L10 AuCu by PET-OMAD-S (machine-learned potential) → conventional cell volume 28.37 Å³, number of formula units Z 1
W26S53 [P1] by r²SCAN+D4 → volume of the conventional unit cell (79 atoms) 1511 Å³
awaruite (Ni3Fe) by GGA-PBEsol → volume of the conventional unit cell (Z = 1) 42.39 Å³
orthorhombic LaAgGa2Al [Imm2] by BEEF-vdW → unit cell volume 213.6 Å³, number of formula units Z 2